Computed values

crystal, symmetry, theory, unit cell volume [Å³], number of formula units Z, volume per atom [Å³]
AuHg3S2, "Pmma, orthorhombic", PBE+D3(BJ), 284.4, 2, 23.70